Simulation summary

Crystal  Symmetry  System  Functional  Surface ionization energy [eV]
Ta$_{2}$O$_{5}$(100)  Pmmn  terminated by Ta$_{2}$O$_{5}$ over Ta$_{2}$O$_{5}$, from the bulk band edges  hybrid DFT (HSE06)  7.68
BaMg$_{2}$FeH$_{8}$(0001)  P$\bar{3}$m1  terminated by 3 H over Mg, from the bulk band edges  DFT (r2SCAN)  4.43